formula & space group & system & theory & remark & S (900 K, doping 1e+18 cm⁻³) [μV K⁻¹] & S (900 K, doping 1e+19 cm⁻³) [μV K⁻¹] & S (900 K, doping 1e+20 cm⁻³) [μV K⁻¹] & S (900 K, doping 1e+21 cm⁻³) [μV K⁻¹] \\
\hline
F₂OPt & Pca2₁, No. 29 & CB electrons & HSE06 with spin–orbit coupling & - & -725 & -527 & -331 & -157 \\
Sr(OH)2·H2O & Pmc21 & holes & r2SCAN with spin–orbit coupling & - & 827 & 629 & 431 & 236 \\
tri-α-PbO2-type O₆Ta₂Zn & - & valence-band holes & r2SCAN with spin–orbit coupling & - & 807 & 609 & 411 & 217 \\
CuGaO₈S₂ & C2/m, No. 12 & valence-band holes & HSE06 with spin–orbit coupling & The holes are so heavy that they may hop rather than move in bands, which the calculation assumes & 822 & 624 & 425 & 221 \\
AsSe₂Te & P1, No. 1 & valence-band holes & HSE06 with spin–orbit coupling & - & 653 & 458 & 264 & 95 \\
Ag₆AsS₆Sb & R3, No. 146 & CB electrons & HSE06 with spin–orbit coupling & - & -649 & -452 & -261 & -103 \\
AsCu₃S₃Se & Cm, No. 8 & valence-band holes & r2SCAN with spin–orbit coupling & The undoped crystal's own electrons and holes change the coefficient by 10 μV/K or more up to 10²⁰ per cm³ at 300 K, up to 10²¹ at 600 K and up to 10²¹ at 900 K, and the second set's often at heavier doping and lower temperature too. Those values hang on the overlap, and on giving electrons and holes the same relaxation time. r2SCAN can close a real gap. HSE06 gives these bands a gap of 0.39 eV & 51 & 52 & 66 & 113 \\
LiMgPdSn-type AlCoFeTi & - & CB electrons & HSE06 with spin–orbit coupling & - & -828 & -648 & -451 & -257 \\